DFT results

InGaAl4As4P2 (Cm, no. 8)
functional: r2SCAN+D3(BJ)
unit cell volume (Z = 2): 543.5 Å³
volume per atom: 22.65 Å³

Xe (Fm-3m)
functional: r2SCAN+rVV10
unit cell volume (4 atoms): 229.2 Å³
volume per atom: 57.30 Å³

spinel Y2CdS4
functional: SevenNet-0 (machine-learned potential)
unit cell volume (Z = 8): 1448 Å³
volume per atom: 25.86 Å³

TaMoCo4 (F-43m)
functional: r2SCAN
remark: doubtful: a missing or small moment may come from starting with too little spin, or none
unit cell volume (24 atoms): 288.5 Å³

CsAgO (cesium silver oxide) (I4/mmm, no. 139)
functional: PBEsol
unit cell volume (24 atoms): 626.6 Å³

YTa3O6 (yttrium tantalum oxide) (P6_322, no. 182)
functional: r2SCAN
unit cell volume (Z = 2): 253.6 Å³

In2AlSb3 (P3m1)
functional: PET-OMat-S (machine-learned potential)
unit cell volume (6 atoms): 205.9 Å³

Ti2VWMn4 intermetallic (R-3m, no. 166)
functional: PBEsol
unit cell volume (hexagonal axes): 297.7 Å³
number of formula units Z: 3

CaPdGa2Si (calcium palladium gallium silicide) (I4mm, no. 107)
functional: LDA
unit cell volume (10 atoms): 178.1 Å³

CsCaCO3F (P-6m2, no. 187)
functional: r2SCAN
unit cell volume: 113.1 Å³
number of formula units Z: 1

Ba2PtSiO6 (P2_1, no. 4)
functional: r2SCAN
unit cell volume: 350.8 Å³
number of atoms in the cell: 20

Fe3Pt2Mn3 intermetallic (P-4m2, no. 115)
functional: PET-OMat-S (machine-learned potential)
remark: not the ground state
unit cell volume (Z = 1): 103.5 Å³

PdCu intermetallic (Pnma, no. 62)
functional: PET-OMat-S (machine-learned potential)
unit cell volume: 218.7 Å³
number of atoms in the cell: 16
volume per atom: 13.67 Å³

HgNiF5 (mercury nickel fluoride) (Immm, no. 71)
functional: r2SCAN+U
unit cell volume: 197.8 Å³
number of formula units Z: 2

SrRhCu intermetallic (Imma, no. 74)
functional: r2SCAN
unit cell volume: 221.9 Å³
number of atoms in the cell: 12

Li5Ca2Zr3N7 (R3m)
functional: r2SCAN
unit cell volume (hexagonal axes): 569.2 Å³
number of atoms in the cell: 51

Li2MnO2 (lithium manganese oxide) (Immm, no. 71)
functional: r2SCAN
unit cell volume: 97.60 Å³
number of atoms in the cell: 10

NaPrTe2 (sodium praseodymium telluride) (R-3m, no. 166)
functional: r2SCAN+rVV10
unit cell volume (hexagonal axes, 12 atoms): 399.6 Å³
volume per atom: 33.30 Å³

SrB6 (Pm-3m)
functional: PBE
unit cell volume: 74.02 Å³
number of atoms in the cell: 7

Zr4S7Te (R3m)
functional: r2SCAN
unit cell volume (hexagonal axes): 897.2 Å³
number of atoms in the cell: 36
volume per atom: 24.92 Å³

VIr2NbO8 (vanadium iridium niobium oxide) (Imm2, no. 44)
functional: MACE-MPA-0 (machine-learned potential)
remark: doubtful: it relaxed to a cell whose proportions differ from the given one's by over 8%
unit cell volume (24 atoms): 270.8 Å³

PdAs3 (palladium arsenide) (Im-3, no. 204)
functional: r2SCAN
unit cell volume: 657.3 Å³
number of formula units Z: 8

Ca2FePtO6 (calcium iron platinum oxide) (R-3, no. 148)
functional: PBEsol
unit cell volume (hexagonal axes): 329.5 Å³
number of atoms in the cell: 30

In2Ga2N3As (Pm, no. 6)
functional: PBEsol
unit cell volume (Z = 1): 126.0 Å³

zinc-blende AlP (F-43m)
functional: r2SCAN
unit cell volume: 164.7 Å³
number of atoms in the cell: 8

In2AsSb (Pmc2_1, no. 26)
functional: PET-OMAD-S+D3(BJ) (machine-learned potential)
unit cell volume (8 atoms): 241.9 Å³

Ag2Pd2O7 (silver palladium oxide) (Imma, no. 74)
functional: r2SCAN
unit cell volume: 496.3 Å³
number of formula units Z: 4

Er2Cr3Cu intermetallic (Cmmm, no. 65)
functional: PBE
unit cell volume (24 atoms): 460.3 Å³

NdRh2As2 (neodymium rhodium arsenide) (P4/nmm, no. 129)
functional: r2SCAN
unit cell volume: 181.4 Å³
number of formula units Z: 2

BaSrMgAsP (Cmc2_1, no. 36)
functional: r2SCAN+rVV10
unit cell volume (Z = 4): 585.6 Å³

In2TeS (Cm)
functional: vdW-DF2
unit cell volume (8 atoms): 292.1 Å³

MgTiVO4 (magnesium titanium vanadium oxide) (Cm, no. 8)
functional: MACE-MPA-0 (machine-learned potential)
remark: not the ground state
unit cell volume (14 atoms): 151.6 Å³